Calculated properties

compound; space group; theory; result
LiGeTaO5; C2/c; r²SCAN; "Li-site Vzz -0.137 ×10²¹ V/m²; EFG asymmetry (Li) 0.67; magnitude of e²qQ/h at the Li site 0.133 MHz; highest ν_NQR(Li) 0.071 MHz; Ge-site Vzz -2.76 ×10²¹ V/m²; EFG asymmetry (Ge) 0.57"
RbKNaCl3; P21/m; r2SCAN+rVV10; "Rb-site Vzz 1.61 ×10²¹ V/m²; EFG asymmetry (Rb) 0.23; magnitude of e²qQ/h at the Rb site 5.19 MHz; highest ν_NQR(Rb) 2.62 MHz; K-site Vzz -0.83 ×10²¹ V/m²; EFG asymmetry (K) 0.23"
SnSb; Cmcm; r2SCAN+rVV10; "Sn-site Vzz 6.04 ×10²¹ V/m²; EFG asymmetry (Sn) 0.62; Sb-site Vzz 14.3 ×10²¹ V/m²; EFG asymmetry (Sb) 0.82; magnitude of e²qQ/h at the Sb site 187 MHz; highest ν_NQR(Sb) 51.0 MHz"
InIrSe3; R-3; r²SCAN; "In-site Vzz 8.72 ×10²¹ V/m²; EFG asymmetry (In) 0.00; magnitude of e²qQ/h at the In site 163 MHz; highest ν_NQR(In) 27.1 MHz; Se-site Vzz -12.1 ×10²¹ V/m²; EFG asymmetry (Se) 0.43"
SnCl4·2H2O; Pbcn; r2SCAN+rVV10; "Sn-site Vzz -13.7 ×10²¹ V/m²; EFG asymmetry (Sn) 0.14; O-site Vzz -15.2 ×10²¹ V/m²; EFG asymmetry (O) 0.48; magnitude of e²qQ/h at the O site 9.43 MHz; highest ν_NQR(O) 2.72 MHz"
Fe4AgAl5; P4/mmm; r²SCAN; "Ag-site Vzz -1.54 ×10²¹ V/m²; EFG asymmetry (Ag) 0.00"
FrCuScF6; Imma; r²SCAN; "Fr-site Vzz 7.60 ×10²¹ V/m²; EFG asymmetry (Fr) 0.54; Cu-site Vzz 28.0 ×10²¹ V/m²; EFG asymmetry (Cu) 0.02; magnitude of e²qQ/h at the Cu site 149 MHz; highest ν_NQR(Cu) 74.5 MHz"
Y3Mg3Rh2Au; P-62m; r²SCAN; "Rh-site Vzz 6.44 ×10²¹ V/m²; EFG asymmetry (Rh) 0.00"